Task: estimate the r2SCAN meta-GGA result for Eu on diamond(001).
Answer: interfacial energy 3.26 J m⁻²

Q: What does r2SCAN+rVV10 give for α-Bi2Te3?
A: The exfoliation energy is 19.1 meV/Å².